At the r2SCAN meta-GGA level, NaSrSb [P4/nmm] shows a magnetic moment of 0.00 μB/formula unit.
At the HSE06 hybrid DFT level, MnCr2O8 [P-3] shows a net moment per formula unit of 3.00 μB.
At the r2SCAN meta-GGA level, Na4Cd3V3O12Cl [P-43n] shows a total spin moment of 0.00 μB/formula unit.
At the DFT (PBE) level, KRhPb4 [P4/nbm] shows a magnetic moment of 0.00 μB/formula unit.
According to r2SCAN meta-GGA, Ca5AlSiSb [Ima2] has a total magnetization per formula unit of 0.01 Bohr magnetons.
At the r2SCAN meta-GGA level, NiSnSb2 [Immm] shows a total magnetic moment of 0.00 μB/formula unit.
At the r2SCAN meta-GGA level, ScMg8N2 [P-3m1] shows a net magnetic moment of 0.00 μB per formula unit.
At the r2SCAN+rVV10 level, KAgTe [P4/nmm] shows a total magnetic moment of 0.00 μB per formula unit.
At the r2SCAN+rVV10 level, Sb2Se5 [Fdd2] shows a total spin moment per formula unit of 0.00 μB.
At the r2SCAN+U level, CrO2 [Pbcn] shows a magnetic moment per formula unit of 2.00 μB.
At the r2SCAN meta-GGA level, La2YAl [P4/mmm] shows a total magnetic moment of 0.00 μB per formula unit.
At the r2SCAN meta-GGA level, CaTi3Bi4 [Fmmm] shows a total spin moment of 0.00 μB per formula unit.
According to DFT (PBE), Fe4SbAs [F-43m] (remark: another spin order may be lower) has a total spin moment per formula unit of 7.07 μB.
At the r2SCAN+SOC level, MnReIr8 [P4/m] (remark: another spin order may be lower) shows a total magnetic moment of 3.39 μB/formula unit.
At the r2SCAN meta-GGA level, Mg3N [P63/mmc] shows a magnetic moment per formula unit of 0.00 μB.
According to r2SCAN meta-GGA, BaMnIrP2 [I-4m2] has a magnetic moment of 0.00 μB/formula unit.